Simulation summary

When HfZrCoIr (F-43m) is calculated with r2SCAN, the energy above hull is 7 meV/atom, the cohesive energy is 6.67 eV/atom, the states at Fermi level is 0.47 per eV per atom, the unenhanced Sommerfeld coefficient is 4.44 mJ/(mol K²), the density is 12.66 g/cm³ and the formation energy with spin-orbit coupling is -0.701 eV/atom. When VIr$_2$Pt (P4/mmm) is calculated with r2SCAN, the energy above hull is 56 meV/atom, the cohesive energy is 6.64 eV/atom, the states at Fermi level is 0.68 per eV per atom, the unenhanced Sommerfeld coefficient is 6.40 mJ/(mol K²), the density is 18.57 g/cm³ and the formation energy with spin-orbit coupling is -0.483 eV/atom. When Nb$_6$MnRh (Pm-3) is calculated with r2SCAN, the energy above hull is 4 meV/atom, the cohesive energy is 6.08 eV/atom, the states at Fermi level is 0.81 per eV per atom, the unenhanced Sommerfeld coefficient is 15.28 mJ/(mol K²) and the density is 8.68 g/cm³. We ran r2SCAN on V$_2$Co$_9$Al (P4/mmm) and found that its energy above hull is 102 meV/atom, its cohesive energy is 4.69 eV/atom, its states at Fermi level is 0.86 per eV per atom, its unenhanced Sommerfeld coefficient is 24.5 mJ/(mol K²) and its density is 8.29 g/cm³. When Gd2CCl (R-3m) is calculated with r2SCAN, the energy above hull is 0.0 meV/atom, the cohesive energy is 5.52 eV/atom, the states at Fermi level is 0.24 per eV per atom, the unenhanced Sommerfeld coefficient is 2.28 mJ/(mol K²) and the density is 7.41 g/cm³. When PdAg14Au (Amm2) is calculated with r2SCAN, the energy above hull is 6 meV/atom, the cohesive energy is 3.01 eV/atom, the states at Fermi level is 0.30 per eV per atom, the unenhanced Sommerfeld coefficient is 11.4 mJ/(mol K²), the density is 10.99 g/cm³ and the formation energy with spin-orbit coupling is -0.030 eV/atom. When TiMn$_2$Rh$_3$ (Cmmm) is calculated with r2SCAN, the energy above hull is 0.0 meV/atom, the cohesive energy is 5.26 eV/atom, the states at Fermi level is 0.23 per eV per atom, the unenhanced Sommerfeld coefficient is 3.24 mJ/(mol K²) and the density is 9.04 g/cm³. When NaTl2CuF8 (P-1) is calculated with r2SCAN, the energy above hull is 69 meV/atom, the cohesive energy is 3.43 eV/atom, the states at Fermi level is 0.17 per eV per atom, the unenhanced Sommerfeld coefficient is 4.9 mJ/(mol K²), the density is 6.50 g/cm³ and the formation energy with spin-orbit coupling is -2.059 eV/atom. When Sr2CaZn3Sn4 (P-4m2) is calculated with r2SCAN, the energy above hull is 99 meV/atom, the cohesive energy is 2.77 eV/atom, the states at Fermi level is 0.20 per eV per atom, the unenhanced Sommerfeld coefficient is 4.8 mJ/(mol K²), the density is 5.51 g/cm³ and the formation energy with spin-orbit coupling is -0.457 eV/atom. We ran r2SCAN on SrPtAl$_3$ (Pnma) and found that its energy above hull is 76 meV/atom, its cohesive energy is 4.37 eV/atom, its states at Fermi level is 0.33 per eV per atom, its unenhanced Sommerfeld coefficient is 3.85 mJ/(mol K²), its density is 5.90 g/cm³ and its formation energy with spin-orbit coupling is -0.714 eV/atom. We ran r2SCAN on V$_6$RhIr (Pm-3) and found that its energy above hull is 1 meV/atom, its cohesive energy is 5.54 eV/atom, its states at Fermi level is 0.48 per eV per atom, its unenhanced Sommerfeld coefficient is 9.04 mJ/(mol K²), its density is 9.30 g/cm³ and its formation energy with spin-orbit coupling is -0.468 eV/atom. We ran r2SCAN on Fe$_3$Co$_5$ (Im-3m) and found that its energy above hull is 12 meV/atom, its cohesive energy is 4.86 eV/atom, its states at Fermi level is 0.58 per eV per atom, its unenhanced Sommerfeld coefficient is 10.96 mJ/(mol K²) and its density is 8.49 g/cm³. We ran r2SCAN on W$_3$B$_2$ (P4/mbm) and found that its energy above hull is 34 meV/atom, its cohesive energy is 7.53 eV/atom, its states at Fermi level is 0.40 per eV per atom, its unenhanced Sommerfeld coefficient is 4.70 mJ/(mol K²), its density is 16.58 g/cm³ and its formation energy with spin-orbit coupling is -0.258 eV/atom. When Mg$_2$RhZn (Cmcm) is calculated with r2SCAN, the energy above hull is 0.0 meV/atom, the cohesive energy is 3.01 eV/atom, the states at Fermi level is 0.33 per eV per atom, the unenhanced Sommerfeld coefficient is 3.16 mJ/(mol K²) and the density is 5.44 g/cm³. We ran r2SCAN+rVV10 on K$_3$La$_2$PaS$_6$ (C2/m) and found that its energy above hull is 40 meV/atom, its cohesive energy is 5.08 eV/atom, its states at Fermi level is 0.49 per eV per atom, its unenhanced Sommerfeld coefficient is 13.9 mJ/(mol K²), its density is 4.09 g/cm³ and its formation energy with spin-orbit coupling is -2.029 eV/atom. When ThCuSb (P-6m2) is calculated with r2SCAN, the energy above hull is 38 meV/atom, the cohesive energy is 4.82 eV/atom, the states at Fermi level is 0.18 per eV per atom, the unenhanced Sommerfeld coefficient is 1.26 mJ/(mol K²), the density is 9.88 g/cm³ and the formation energy with spin-orbit coupling is -0.696 eV/atom.